## MnC2O4·2H2O [C2/c]
hybrid DFT (HSE06) results
largest magnitude of the magnetisation integrated over one Mn-centred atomic sphere: 4.29 μ_B

## CsK2Sb [Fm-3m], p-type carriers
HSE06 with spin–orbit coupling results
(PF/τ)_max (300 K): 21 ×10¹⁰ W/(m K² s)
(PF/τ)_max (600 K): 40 ×10¹⁰ W/(m K² s)
(PF/τ)_max (900 K): 48 ×10¹⁰ W/(m K² s)

## Sr2WO5 [Pnma], p-type carriers
r²SCAN with spin–orbit coupling results
thermoelectric power at 600 K and a carrier density of 1e+18 cm⁻³: 805 μV/K
thermoelectric power at 600 K and a carrier density of 1e+19 cm⁻³: 606 μV/K
thermoelectric power at 600 K and a carrier density of 1e+20 cm⁻³: 409 μV/K
thermoelectric power at 600 K and a carrier density of 1e+21 cm⁻³: 215 μV/K

## Y4InSe3 [Cmmm]
r²SCAN+rVV10 results
Re εr at 633 nm wavelength: 0.71
imaginary part of the dielectric constant at a wavelength of 633 nm: 10